First-principles data

According to r²SCAN+rVV10, CrTaS4 in P2/m, no. 10 has a net spin moment of 0.00 Bohr magnetons per atom.
According to r2SCAN meta-GGA, HfMo2Fe9 in R-3m, no. 166 has a net spin moment of 1.74 Bohr magnetons per atom.
According to r²SCAN+rVV10, K3GdI6 in C2, no. 5 (remark: the magnetic order is undecided) has a net spin moment of 0.70 Bohr magnetons per atom.
According to DFT (PBEsol), Co3Cu in P-6m2, no. 187 (biaxially strained by -1.6% in the (0001) plane) has a net spin moment of 1.16 Bohr magnetons per atom.
At the r2SCAN meta-GGA level, NdCrB4 in Pbam, no. 55 (remark: 4f moments left out) shows a net spin moment of 0.00 Bohr magnetons per atom.
According to r²SCAN+rVV10, Co2Ni5Ga4Sb4 in C2/m, no. 12 has a net spin moment of 0.00 Bohr magnetons per atom.
At the r2SCAN meta-GGA level, Rb3AgO in P63/mmc, no. 194 shows a net spin moment of 0.00 Bohr magnetons per atom.
At the r²SCAN+rVV10 level, ZnAl6As4Se2S2 in I-4m2 shows a net spin moment of 0.00 Bohr magnetons per atom.